Calculated properties

Formula, Space group, Theory, Result
Mo2Ir5Pt, Amm2, r²SCAN, nearest neighbours (Ir–Ir) 2.70 Å; nearest neighbours (Mo–Ir) 2.71 Å; nearest neighbours (Mo–Pt) 2.72 Å
UMoO4, Cmmm, r²SCAN+U, nearest neighbours (Mo–O) 2.11 Å; nearest neighbours (U–O) 2.11 Å
LaPd2Si, Cmcm, r²SCAN, nearest neighbours (Pd–Si) 2.49 Å; nearest neighbours (La–Si) 3.07 Å
CaMg5Bi4, P-3m1, r²SCAN+rVV10, nearest neighbours (Mg–Bi) 2.90 Å; nearest neighbours (Ca–Bi) 3.28 Å
NaCo2(SO3)2(OH)·H2O, P-1, r²SCAN+U+rVV10, nearest neighbours (H–O) 0.97 Å; nearest neighbours (S–O) 1.51 Å; nearest neighbours (Co–O) 2.04 Å; nearest neighbours (Na–O) 2.34 Å
Mn6FeIr, P4/mmm, r²SCAN, nearest neighbours (Mn–Fe) 2.66 Å; nearest neighbours (Mn–Ir) 2.66 Å; nearest neighbours (Mn–Mn) 2.66 Å
RbBi3O4I2, Amm2, r²SCAN, nearest neighbours (Bi–O) 2.20 Å; nearest neighbours (Rb–O) 2.83 Å; nearest neighbours (Bi–I) 3.54 Å; nearest neighbours (Rb–I) 3.55 Å
EuBi3V4O16, P-4m2, r²SCAN, nearest neighbours (V–O) 1.71 Å; nearest neighbours (Eu–O) 2.37 Å; nearest neighbours (Bi–O) 2.38 Å
K2MgHf2Te6, C2/m, r²SCAN+rVV10, nearest neighbours (Hf–Te) 2.89 Å; nearest neighbours (Mg–Te) 2.96 Å; nearest neighbours (K–Te) 3.46 Å
Ca3PtSn3Ge2, P-62m, r²SCAN, nearest neighbours (Pt–Sn) 2.85 Å; nearest neighbours (Sn–Ge) 2.90 Å; nearest neighbours (Ca–Pt) 3.07 Å
HfTi2In, P4/mmm, r²SCAN, nearest neighbours (Hf–Ti) 3.00 Å; nearest neighbours (Ti–In) 3.00 Å
B6C, R-3m, r²SCAN, nearest neighbours (B–C) 1.54 Å; nearest neighbours (B–B) 1.70 Å
WTe3O12, P2, r²SCAN, nearest neighbours (W–O) 1.87 Å; nearest neighbours (Te–O) 1.91 Å
Ti3O3N2, Cmc2_1, r²SCAN, nearest neighbours (Ti–N) 1.87 Å; nearest neighbours (Ti–O) 1.90 Å
Pb2Cu3O2(NO3)2(SeO3)2, Cmc21, r²SCAN+rVV10, nearest neighbours (N–O) 1.25 Å; nearest neighbours (Se–O) 1.70 Å; nearest neighbours (Cu–O) 1.90 Å; nearest neighbours (Pb–O) 2.39 Å
TlCuIF2, P2_1/m, r²SCAN, nearest neighbours (Cu–F) 1.84 Å; nearest neighbours (Cu–I) 2.72 Å; nearest neighbours (Tl–F) 2.80 Å